formula, space group, functional, remark, net moment per formula unit [μB]
zirconium monophosphide, Fm-3m, DFT-r2SCAN, -, 0.00
HgLi₂SiTe₄, I-42m, r2SCAN+rVV10, -, 0.00
CaCoSi2, P21/m, DFT-r2SCAN, -, 0.00
calcium titanium chloride CaTiCl₅, C2/c, DFT-PBE, another spin order may be lower, 1.00
ZnThB₂O₆, P-42₁m, DFT (LDA), -, 0.00
brunogeierite (GeFe₂O₄), -, SCAN, other calculations of this phase find no net moment, 8.00
Sn₂Sb₂Te₄S, P-3m1, DFT-r2SCAN, -, 0.00
Ti₃C₂N, Immm, DFT-r2SCAN, -, 0.00
magnesium iron zinc oxide MgFe₁₀ZnO₁₆, Cm, DFT-r2SCAN, -, 0.00
scandium indium fluoride ScIn₂F₇, Cm, DFT-r2SCAN, -, 0.00
RuRhCo intermetallic, Imm2, DFT-r2SCAN, another spin order may be lower, 1.76
calcium lutetium oxide CaLu₂O₄, Pnma, r2SCAN+rVV10, -, 0.00